crystal  symmetry  system  theory  600 K Seebeck coefficient when doped to 1e+18 carriers per cubic centimeter [μV/K]  600 K Seebeck coefficient when doped to 1e+19 carriers per cubic centimeter [μV/K]  600 K Seebeck coefficient when doped to 1e+20 carriers per cubic centimeter [μV/K]  600 K Seebeck coefficient when doped to 1e+21 carriers per cubic centimeter [μV/K]
Cu2GaBS4  I-4  holes  r2SCAN+SOC  752  554  358  177
zinc aluminum boride ZnAl2B28  P1  p-type transport  HSE06+SOC  661  463  268  93